Simulation summary

When VSn2Pt2S10 [#164] is calculated with rev-vdW-DF2 (remark: another spin order may be lower), the total spin moment per formula unit is 1.05 μB.
When NbOsB [#51] is calculated with DFT-r2SCAN, the total spin moment per formula unit is 0.00 μB.
When YCu2ScO4 [#166] is calculated with DFT-r2SCAN, the total spin moment per formula unit is 0.00 μB.
We ran DFT-r2SCAN on In3O4 [#2] and found that its total spin moment per formula unit is 0.00 μB.
We ran DFT-r2SCAN on Ni5Be5P [R3m] and found that its total spin moment per formula unit is 0.00 μB.
We ran PBE+rVV10L on MnFeB8 [#12] and found that its total spin moment per formula unit is 0.49 μB.
We ran DFT-PBEsol on SmMnGa [P4/nmm] (remark: another spin order may be lower) and found that its total spin moment per formula unit is 8.78 μB.
We ran r²SCAN+U+rVV10 on Bi6Cu5O12 [#2] (remark: the magnetic order is undecided) and found that its total spin moment per formula unit is 1.00 μB.
We ran DFT-r2SCAN on Sr2Ca6Pt [#225] and found that its total spin moment per formula unit is 1.08 μB.
When PbBiO(PO4) [#12] is calculated with DFT-r2SCAN, the total spin moment per formula unit is 0.00 μB.
We ran DFT-r2SCAN on MnFeNiGa [#216] and found that its total spin moment per formula unit is 4.15 μB.
When TiNi7BeGa3 [P2/m] is calculated with DFT-r2SCAN, the total spin moment per formula unit is 0.00 μB.
We ran r²SCAN+U on Sr3VO5 [#140] (remark: the magnetic order is undecided) and found that its total spin moment per formula unit is 1.00 μB.
We ran DFT-r2SCAN on Ba2(O2)3 [C2/m] (remark: the magnetic order is undecided) and found that its total spin moment per formula unit is 1.00 μB.
When MnCrSeS [#8] is calculated with r²SCAN+rVV10, the total spin moment per formula unit is 0.00 μB.
We ran r²SCAN+U on Fe2MoO6 [#14] and found that its total spin moment per formula unit is 0.00 μB.
When Mn4FeGa3 [#162] is calculated with DFT-r2SCAN (remark: the magnetic order is undecided), the total spin moment per formula unit is 15.8 μB.
We ran DFT (LDA) on Mn3B4 [#71] and found that its total spin moment per formula unit is 1.74 μB.
We ran r²SCAN+rVV10 on SnSbTe3 [#11] and found that its total spin moment per formula unit is 0.00 μB.
When Ti3VO8 [C222] is calculated with DFT-PBEsol, the total spin moment per formula unit is 0.97 μB.
We ran r²SCAN+U+rVV10 on jokokuite (MnSO4·5H2O) and found that its total spin moment per formula unit is 5.00 μB.
We ran r²SCAN+U on Ca4Cr3VO16 [C222] (remark: the magnetic order is undecided) and found that its total spin moment per formula unit is 1.00 μB.
When Hf15Ti7IrNbO48 [#35] is calculated with r²SCANh, the total spin moment per formula unit is 0.00 μB.
We ran DFT-PBE on Zr3Rh3Sn2Si [#189] and found that its total spin moment per formula unit is 0.00 μB.
We ran WC on Heusler FeCo2Ge [Fm-3m] and found that its total spin moment per formula unit is 5.41 μB.
When Tb2CTe [#166] is calculated with DFT-r2SCAN (remark: 4f moments left out), the total spin moment per formula unit is 0.00 μB.
We ran DFT-r2SCAN on ThRu2 [Fd-3m] (remark: the magnetic order is undecided) and found that its total spin moment per formula unit is 0.46 μB.
We ran DFT-r2SCAN on Hf4ZrN4 [I4/m] and found that its total spin moment per formula unit is 0.00 μB.
We ran DFT-r2SCAN on Sr2IrGaO6 [#12] (remark: other calculations of this phase find no net moment) and found that its total spin moment per formula unit is 2.0 μB.
We ran DFT-r2SCAN on CaZn4Al2Ge2 [#123] and found that its total spin moment per formula unit is 0.00 μB.
We ran r²SCAN+rVV10 on rhombohedral copper scandium oxide and found that its total spin moment per formula unit is 0.00 μB.
We ran r²SCAN+rVV10 on K3U2ZrS6 [#12] and found that its total spin moment per formula unit is 0.00 μB.